Simulation summary

Q: What does MS-PBEl give for Al1 C3 W8 (P422) (remark: doubtful: the cell and its end members may not have kept one structure)?
A: The energy of mixing ΔE_mix (reference states: W2Al and W2C, both in space group I4/mcm) is 68.05 meV/atom.